r²SCAN predicts that the Al$_\text{Ga}$–S$_\text{O}$ pair in monoclinic Ga$_2$O$_3$ (remark: Al_Ga–S_O(+6) can rearrange into a lower defect; Al_Ga–S_O(+6) may not be converged; the host may rearrange around Al_Ga–S_O(+6)) has a metastable (+6/+5) thermodynamic transition level above the valence band edge of -0.13 eV.
HSE06 gives the Hf$_\text{Y}$–N$_\text{O}$ pair in bixbyite Y$_2$O$_3$ a metastable (+4/+3) thermodynamic transition level above the valence band edge of 0.83 eV, a metastable (+4/+3) thermodynamic transition level below the conduction band edge of 4.83 eV, a metastable (+3/+2) thermodynamic transition level above the valence band edge of 1.48 eV, a metastable (+3/+2) thermodynamic transition level below the conduction band edge of 4.18 eV, a metastable (+2/+1) thermodynamic transition level above the valence band edge of 1.39 eV and a metastable (+2/+1) thermodynamic transition level below the conduction band edge of 4.27 eV.